Computed values

tetragonal PbZn2AuCa [I4mm] was studied in HSE12s, where its min. optical phonon freq. at Γ (imag. as negative) equals 46.47 cm^-1. triclinic Al2Ga5Zn [P-1] was studied in DFT-r2SCAN, where its interband part of Im ε(ω) at a photon energy of 0.5 eV equals 213, its interband part of Im ε(ω) at a photon energy of 0.75 eV equals 140, its interband part of Im ε(ω) at a photon energy of 1 eV equals 92, its interband part of Im ε(ω) at a photon energy of 1.25 eV equals 55, its interband part of Im ε(ω) at a photon energy of 1.5 eV equals 38 and its interband part of Im ε(ω) at a photon energy of 2 eV equals 15.